Formula  Symmetry  Functional  Result
hexagonal GdAgGe  P6₃mc  r2SCAN  unit cell volume 129.1 Å³; number of atoms in the cell 6; volume per atom 21.51 Å³
monoclinic BaCa₅O₆  C2/m  PBEsol  volume of the conventional unit cell 355.5 Å³; number of formula units Z 2; volume per atom 14.81 Å³